Calculated properties

Ba2HfS2Se2 (I4/mmm), (001)-plane biaxial strain: +2.4% by SG4 => calculated band gap 0.5 eV
Tl5Rh2Cl12 (C2/m) by r2SCAN+rVV10 => calculated band gap with spin-orbit coupling 0.00 eV
La4Fe3Al16 (P4/mmm) by r2SCAN meta-GGA => mean Bader basin volume (La) 22.0 Å³, mean Bader basin volume (Fe) 25.9 Å³, mean Bader basin volume (Al) 17.7 Å³
ilmenite-type nickel(II) titanate by r2SCAN+U => percent change of axes for 1 percent of volume (a) 0.27, percent change of axes for 1 percent of volume (c) 0.45
Mn3CoAs2 (P-4m2) by r2SCAN meta-GGA => largest spin moment within a sphere 3.95 μB
Mg7TiH16 (Fm-3m) by r2SCAN meta-GGA => shear modulus 34.6 GPa, Young's modulus 88.8 GPa, Poisson ratio 0.28, density 1.90 g/cm³, hydrostatic bulk modulus 68.5 GPa, universal anisotropy index 3.4
IrPdAs (P4/nmm) by a learned potential, on a structure that the potential relaxed and DFT didn't => volume by a learned potential, on a structure that it relaxed and DFT didn't 15.54 Å³ per atom, formation energy by a learned potential, on a structure that it relaxed and DFT didn't -0.277 eV per atom, energy above rivals by a learned potential, on a structure that it relaxed and DFT didn't 93 meV per atom
TiFeGa2 (P4/mmm) by r2SCAN meta-GGA => field gradient Vzz (Ga) -7.08 ×10²¹ V/m², field gradient's asymmetry (Ga) 0.81, quadrupole coupling size (Ga) 29.3 MHz, highest NQR line (Ga) 16.2 MHz
ZnO (zinc(II) oxide), pair made of Cu at the Zn position and Al at the Zn position by HSE06 hybrid DFT => transition level above valence band (+1/0) 2.28 eV, transition level below conduction band (+1/0) 0.25 eV
CoNiIr4 (P4/mmm) by TM => density of states within about 0.2 eV of the Fermi level 1.159 states/eV per atom, spin polarisation near the Fermi level -3.44 %, largest spin moment on one atom 1.375 μB
La6RuBr10 (P-1) by r2SCAN+rVV10 => magnetic moment 0.0 μB/atom
FeB4 (Pnnm), dilute Ti solute on Fe's site by r2SCAN meta-GGA => heat of solution at saturation 1.86 eV, change of volume 6.0 Å³ per solute atom
ordered Sn0.4Ge0.6 (R3m) by HSE06 hybrid DFT => formation energy 0.0 eV/atom
δ′-LiAl3 (Pm-3m) by r2SCAN meta-GGA => formation energy -0.1 eV/atom
K2CrOCl5 (Cm) by DFT (PBEsol) => magnetic moment 0.1 μB/atom
CrTiSe3 (P2_1/m) by r2SCAN meta-GGA => electrons per atom (filled shells, Cr 3d) 4.8, band centre from the Fermi level (filled shells, Cr 3d) -2.81 eV, electrons per atom (filled shells, Ti 3d) 2.7, band centre from the Fermi level (filled shells, Ti 3d) -2.63 eV, electrons per atom (filled shells, Se 4p) 4.6, band centre from the Fermi level (filled shells, Se 4p) -3.63 eV
LiSrCaZnPN4 (P21) by an estimate of Ce³⁺'s light (r2SCAN+U ΔSCF and a learned potential's force constants, scaled to measurement) (remark: in a strongly distorted host) => estimated energy of Ce³⁺'s 5d-4f emission 1.27 eV
V12Cr (R-3m) by r2SCAN meta-GGA => states at the Fermi level per eV per atom of its element (V 3d) 0.62, states at the Fermi level per eV per atom of its element (Cr 3d) 0.32
Pa2BrCl8 (C2/m) by r2SCAN+rVV10 => energy above hull 93 meV/atom, cohesive energy 4.40 eV/atom, density 3.64 g/cm³, formation energy with spin-orbit coupling -2.072 eV/atom
Co3BeSi4 (R-3m) by PBEsol with the coupling to phonons => Sommerfeld coefficient γ 11.66 mJ/(mol K²)
Ag2CdSiS4 (I-42m) by r2SCAN meta-GGA => electron mass (in the ab plane) 0.21 m_e, electron mass (along c) 0.27 m_e
Ni (100) contact to single-layer arsenene by r2SCAN+rVV10 => unrelaxed work of separation 2.106 J/m², spacing 2.011 Å, work function of the contact 5.039 eV, change of vacuum level on adding the sheet -0.411 eV
CrTi2MoN4 (R3m) by MACE-MPA-0 (machine-learned potential) => formation energy -1.1 eV/atom
Ta2Co3NiSi6 (R3m), P = 3 GPa by r2SCAN meta-GGA => density of states within about 0.4 eV of the Fermi level 0.324 states/eV per atom
ordered In0.25Al0.75P0.5Sb0.5 (R3m) by DFT (PBEsol) => lowest optical phonon at the zone centre (negative if imaginary) 40.21 cm⁻¹
Ba2AgO3 (Immm) by r2SCAN meta-GGA => magnetic moment 0.0 μB/atom
BaRuCl6 (C2/c) by r2SCAN+rVV10 => rms displacement along one axis at 298 K (Ba) 0.134 Å, rms displacement along one axis at 298 K (Ru) 0.126 Å, rms displacement along one axis at 298 K (Cl) 0.155 Å
HfFeRhIn (F-43m) by r2SCAN meta-GGA => sizes of spin moments (with spin-orbit coupling, Fe) 2.50 μB
ScZrN2 (P4/mmm) by r2SCAN meta-GGA => shear modulus 180 GPa, Young's modulus 432 GPa
Nb3Ru4Sn (Pmma) by r2SCAN meta-GGA => magnetic moment 0.1 μB/atom
cubic BaTe (100) deposited on tetragonal Ca4As2O (001) by r2SCAN+rVV10 => work of separation 0.45 J/m², shortest distance across 3.29 Å, interface dipole -0.06 eV
R-3m NaScO2(10-14) on C2/c Y2SiO5(10-1) by r2SCAN+rVV10 with HSE06 band edges => valence offset (film less substrate) 0.74 eV, conduction offset (film less substrate) -0.03 eV